We ran HSE06 hybrid DFT on RuO2 [P42/mnm] and found that its minimum electron effective mass m*_e,min over all directions is 0.43 mₑ, its electron effective mass along the heaviest direction is 0.70 mₑ, its m*_DOS (electrons) is 2.0 mₑ, its conduction band effective density of states N_c at 300 K is 7e+19 per cm³, its effective mass of a hole (m*_h) is 1.5 mₑ and its effective mass of holes m_h along the lowest-mass direction is 1.4 mₑ.